YMgPd2Ga2 (#164) was studied in r2SCAN, where its DOS(E_F) equals 0.45 per eV per atom.
Within r2SCAN, CaLaIn2 (#123) is found to have a DOS(E_F) of 0.57 per eV per atom.
YNbC2 (#62) was studied in r2SCAN, where its DOS(E_F) equals 0.26 per eV per atom.
La2CoCuGa (#11) was studied in r2SCAN, where its DOS(E_F) equals 0.81 per eV per atom.
Within r2SCAN, Mg3Rh4Sn (#123) is found to have a DOS(E_F) of 0.33 per eV per atom.
Within r2SCAN, Mg2TiPd3 (#65) is found to have a DOS(E_F) of 0.62 per eV per atom.
Within r2SCAN, ScNiGe3 (Cmmm) is found to have a DOS(E_F) of 0.27 per eV per atom.
Within r2SCAN, Hf4TiN4 (#87) is found to have a DOS(E_F) of 0.40 per eV per atom.